Sc2MnNi2 [Immm]
functional: BEEF-vdW
remark: not the ground state
magnetization M: 0.6 Bohr magnetons per atom

Sc3Sn4B [P1]
functional: DFT (r2SCAN)
magnetization M: 0.0 Bohr magnetons per atom

TiFeNiAl [F-43m], +4.5% biaxial strain in the (001) plane, other dimensions held
functional: mBEEF
magnetization M: 0.2 Bohr magnetons per atom

CeU2Se6 [C2/m]
functional: r2SCAN+rVV10
magnetization M: 0.0 Bohr magnetons per atom